First-principles data

- LiMnSb [P4/nmm], at 300 K: r2SCAN cubic-to-harmonic force ratio in percent at classical thermal displacements 25, % of heat-carrying phonon scattering from 4ph processes 11, percentage contribution of tunneling to thermal conductivity 1
- Mg<sub>3</sub>(BO<sub>3</sub>)F<sub>3</sub> [P6<sub>3</sub>/m], at 600 K: r2SCAN cubic-to-harmonic force ratio in percent at classical thermal displacements 21, % of heat-carrying phonon scattering from 4ph processes 11, percentage contribution of tunneling to thermal conductivity 13
- PbSeO<sub>4</sub> (lead selenate) [P2<sub>1</sub>/c], at 300 K: r2SCAN cubic-to-harmonic force ratio in percent at classical thermal displacements 15, % of heat-carrying phonon scattering from 4ph processes 19, percentage contribution of tunneling to thermal conductivity 36
- CuAl<sub>5</sub>Se<sub>8</sub> [P-42m], at 600 K: r2SCAN cubic-to-harmonic force ratio in percent at classical thermal displacements 25, % of heat-carrying phonon scattering from 4ph processes 18, percentage contribution of tunneling to thermal conductivity 7
- RhSi<sub>2</sub>O(PO<sub>4</sub>)<sub>3</sub> [P321], at 600 K: r2SCAN cubic-to-harmonic force ratio in percent at classical thermal displacements 18
- gillespite-type SrCrSi<sub>4</sub>O<sub>10</sub>, at 300 K: r2SCAN+U cubic-to-harmonic force ratio in percent at classical thermal displacements 14
- SrCa<sub>4</sub>S<sub>5</sub> [C2/m], at 300 K: r2SCAN cubic-to-harmonic force ratio in percent at classical thermal displacements 17, % of heat-carrying phonon scattering from 4ph processes 11, percentage contribution of tunneling to thermal conductivity 3
- MgGa2SnAs4 [I-42m], at 300 K: r2SCAN+rVV10 cubic-to-harmonic force ratio in percent at classical thermal displacements 17, % of heat-carrying phonon scattering from 4ph processes 10, percentage contribution of tunneling to thermal conductivity 1
- TlAgThSe<sub>3</sub> [Cmcm], at 300 K: r2SCAN+rVV10 cubic-to-harmonic force ratio in percent at classical thermal displacements 23, % of heat-carrying phonon scattering from 4ph processes 27, percentage contribution of tunneling to thermal conductivity 17
- BaVO<sub>2</sub>(PO<sub>4</sub>) [P2<sub>1</sub>/c], at 300 K: r2SCAN cubic-to-harmonic force ratio in percent at classical thermal displacements 14, % of heat-carrying phonon scattering from 4ph processes 14, percentage contribution of tunneling to thermal conductivity 17
- BaGa<sub>2</sub>O<sub>4</sub> (barium gallate) [Cmc2<sub>1</sub>], at 300 K: r2SCAN cubic-to-harmonic force ratio in percent at classical thermal displacements 18, % of heat-carrying phonon scattering from 4ph processes 9, percentage contribution of tunneling to thermal conductivity 15
- MgSiTeO6 [P-31c], at 300 K: r2SCAN cubic-to-harmonic force ratio in percent at classical thermal displacements 11, % of heat-carrying phonon scattering from 4ph processes 4, percentage contribution of tunneling to thermal conductivity 2
- InSe (indium monoselenide) [Pnnm], at 300 K: r2SCAN+rVV10 cubic-to-harmonic force ratio in percent at classical thermal displacements 20, % of heat-carrying phonon scattering from 4ph processes 8, percentage contribution of tunneling to thermal conductivity 2
- Zn2Sn2As3P [C2], at 300 K: r2SCAN+rVV10 cubic-to-harmonic force ratio in percent at classical thermal displacements 18, % of heat-carrying phonon scattering from 4ph processes 10, percentage contribution of tunneling to thermal conductivity 1
- AlVMoO<sub>6</sub> [P4<sub>2</sub>nm], at 600 K: r2SCAN+U cubic-to-harmonic force ratio in percent at classical thermal displacements 19, % of heat-carrying phonon scattering from 4ph processes 17, percentage contribution of tunneling to thermal conductivity 33
- KLaP<sub>4</sub>O<sub>12</sub> (potassium lanthanum tetraphosphate) [P2<sub>1</sub>], at 300 K: r2SCAN cubic-to-harmonic force ratio in percent at classical thermal displacements 13
- TlBiPo<sub>2</sub> [R-3m], at 300 K: r2SCAN+rVV10 cubic-to-harmonic force ratio in percent at classical thermal displacements 28, % of heat-carrying phonon scattering from 4ph processes 17, percentage contribution of tunneling to thermal conductivity 11
- ScPS<sub>4</sub> (scandium thiophosphate) [P-1], at 300 K: r2SCAN+rVV10 cubic-to-harmonic force ratio in percent at classical thermal displacements 17, % of heat-carrying phonon scattering from 4ph processes 6, percentage contribution of tunneling to thermal conductivity 5
- Ti<sub>3</sub>O<sub>3</sub>N<sub>2</sub> [Cmcm], at 300 K: r2SCAN cubic-to-harmonic force ratio in percent at classical thermal displacements 13, % of heat-carrying phonon scattering from 4ph processes 8, percentage contribution of tunneling to thermal conductivity 7
- WAl<sub>4</sub> [Cm], at 300 K: r2SCAN cubic-to-harmonic force ratio in percent at classical thermal displacements 14, % of heat-carrying phonon scattering from 4ph processes 4, percentage contribution of tunneling to thermal conductivity 7
- GdBi<sub>2</sub>O<sub>4</sub>Cl [P4/mmm], at 300 K: r2SCAN cubic-to-harmonic force ratio in percent at classical thermal displacements 15, % of heat-carrying phonon scattering from 4ph processes 9, percentage contribution of tunneling to thermal conductivity 4
- LuBiO4 [C2/c], at 300 K: r2SCAN cubic-to-harmonic force ratio in percent at classical thermal displacements 16, % of heat-carrying phonon scattering from 4ph processes 7, percentage contribution of tunneling to thermal conductivity 10
- BaGeSi<sub>3</sub>O<sub>9</sub> [P-6c2], at 300 K: r2SCAN cubic-to-harmonic force ratio in percent at classical thermal displacements 13, % of heat-carrying phonon scattering from 4ph processes 8, percentage contribution of tunneling to thermal conductivity 11
- GdCr<sub>3</sub>(BO<sub>3</sub>)<sub>4</sub> (gadolinium chromium borate) [R32], at 600 K: r2SCAN+U cubic-to-harmonic force ratio in percent at classical thermal displacements 17, % of heat-carrying phonon scattering from 4ph processes 18, percentage contribution of tunneling to thermal conductivity 19
- kieserite-type NiSeO<sub>4</sub>·H<sub>2</sub>O, at 300 K: r2SCAN+U cubic-to-harmonic force ratio in percent at classical thermal displacements 17, % of heat-carrying phonon scattering from 4ph processes 23, percentage contribution of tunneling to thermal conductivity 8
- CrTiSbO6 [P42nm], at 600 K: r2SCAN+U cubic-to-harmonic force ratio in percent at classical thermal displacements 19, % of heat-carrying phonon scattering from 4ph processes 6, percentage contribution of tunneling to thermal conductivity 8
- Sr<sub>2</sub>SnO<sub>2</sub>S<sub>2</sub> [C2/m], at 300 K: r2SCAN cubic-to-harmonic force ratio in percent at classical thermal displacements 17, % of heat-carrying phonon scattering from 4ph processes 7, percentage contribution of tunneling to thermal conductivity 4
- BiTa<sub>7</sub>O<sub>19</sub> [P-6c2], at 300 K: r2SCAN cubic-to-harmonic force ratio in percent at classical thermal displacements 12
- Ba<sub>2</sub>CuIrO<sub>6</sub> [I4/m], at 300 K: r2SCAN cubic-to-harmonic force ratio in percent at classical thermal displacements 20, % of heat-carrying phonon scattering from 4ph processes 17, percentage contribution of tunneling to thermal conductivity 8
- CsGdS<sub>2</sub> [P6<sub>3</sub>/mmc], at 300 K: r2SCAN+rVV10 cubic-to-harmonic force ratio in percent at classical thermal displacements 20, % of heat-carrying phonon scattering from 4ph processes 10, percentage contribution of tunneling to thermal conductivity 2
- BaCaMgSbAs [Cmc2<sub>1</sub>], at 600 K: r2SCAN+rVV10 cubic-to-harmonic force ratio in percent at classical thermal displacements 26, % of heat-carrying phonon scattering from 4ph processes 11, percentage contribution of tunneling to thermal conductivity 11
- Ba<sub>3</sub>Ru<sub>2</sub>O<sub>9</sub> [R-3c], at 300 K: r2SCAN cubic-to-harmonic force ratio in percent at classical thermal displacements 19, % of heat-carrying phonon scattering from 4ph processes 6, percentage contribution of tunneling to thermal conductivity 13